Calculated properties

## orthorhombic ordered SnTe0.5Se0.5 in Pmc21, no. 26
r2SCAN+rVV10 results
VBM-referenced center of mass of the occupied Te 5p partial DOS: -2.72 eV
occupation n_4p per Se atom: 4.5
VBM-referenced center of mass of the occupied Se 4p partial DOS: -2.97 eV

## CsLaIn2Br6 in R3
r2SCAN+rVV10 results
VBM-referenced center of mass of the occupied In 5s partial DOS: -2.26 eV
occupation n_5p per In atom: 0.9
occupation n_4p per Br atom: 5.4
VBM-referenced center of mass of the occupied Br 4p partial DOS: -2.22 eV

## monoclinic Rb2InHCl6 in Cm, no. 8
r2SCAN+rVV10 results
VBM-referenced center of mass of the occupied H 1s partial DOS: -5.54 eV
occupation n_3p per Cl atom: 5.5
VBM-referenced center of mass of the occupied Cl 3p partial DOS: -1.14 eV

## hexagonal LiTlIBr in P63mc, no. 186
r2SCAN+rVV10 results
VBM-referenced center of mass of the occupied Br 4p partial DOS: -1.69 eV

## AgPbSbS3 in P21/c
r2SCAN results
VBM-referenced center of mass of the occupied Sb 5s partial DOS: -8.65 eV
occupation n_5p per Sb atom: 2.5
occupation n_3p per S atom: 4.7
VBM-referenced center of mass of the occupied S 3p partial DOS: -2.67 eV

## USe2Br2 in C2/m
r2SCAN+rVV10 results
VBM-referenced center of mass of the occupied Br 4p partial DOS: -2.97 eV

## Rb2Na3InI6 in C2/m
r2SCAN+rVV10 results
VBM-referenced center of mass of the occupied I 5p partial DOS: -1.77 eV

## Ba2AgNpSe5 in Cmc21
r2SCAN+rVV10 results
VBM-referenced center of mass of the occupied Np 5f partial DOS: -1.22 eV
occupation n_4p per Se atom: 4.8
VBM-referenced center of mass of the occupied Se 4p partial DOS: -2.04 eV

## tetragonal potassium hexabromotellurate
r2SCAN+rVV10 results
VBM-referenced center of mass of the occupied Br 4p partial DOS: -1.73 eV

## Ca2AlGeAs in P21/m
r2SCAN results
VBM-referenced center of mass of the occupied As 4s partial DOS: -10.42 eV
occupation n_4p per As atom: 4.7
VBM-referenced center of mass of the occupied As 4p partial DOS: -2.10 eV

## orthorhombic SrLuCuTe3 in Cmcm, no. 63
r2SCAN+rVV10 results
VBM-referenced center of mass of the occupied Te 5s partial DOS: -11.27 eV
occupation n_5p per Te atom: 4.9
VBM-referenced center of mass of the occupied Te 5p partial DOS: -2.84 eV

## orthorhombic LaTeBr in Pnma, no. 62
r2SCAN+rVV10 results
VBM-referenced center of mass of the occupied Te 5p partial DOS: -1.60 eV
occupation n_4p per Br atom: 5.3
VBM-referenced center of mass of the occupied Br 4p partial DOS: -4.06 eV

## rhombohedral CdThBr6 in R-3, no. 148
r2SCAN+rVV10 results
VBM-referenced center of mass of the occupied Br 4p partial DOS: -1.16 eV

## rhombohedral KGdNb6Cl18 in R3, no. 146
r2SCAN+rVV10 results
VBM-referenced center of mass of the occupied Nb 4d partial DOS: -3.20 eV
occupation n_3p per Cl atom: 5.3
VBM-referenced center of mass of the occupied Cl 3p partial DOS: -4.39 eV

## triclinic MnIn2SeS3 in P1, no. 1
r2SCAN+rVV10 results
VBM-referenced center of mass of the occupied Se 4p partial DOS: -2.21 eV
occupation n_3p per S atom: 4.8
VBM-referenced center of mass of the occupied S 3p partial DOS: -2.54 eV

## orthorhombic GdCrS3 in Pnma, no. 62
r2SCAN results
VBM-referenced center of mass of the occupied S 3p partial DOS: -3.33 eV

## monoclinic Li2MnSnS4 in Pc, no. 7
r2SCAN results
VBM-referenced center of mass of the occupied S 3p partial DOS: -2.17 eV

## monoclinic Ba2Sn3S8 in C2/m, no. 12
r2SCAN+rVV10 results
VBM-referenced center of mass of the occupied S 3p partial DOS: -1.78 eV

## BaGd2Se4 in Pnma
r2SCAN+rVV10 results
VBM-referenced center of mass of the occupied Se 4p partial DOS: -1.76 eV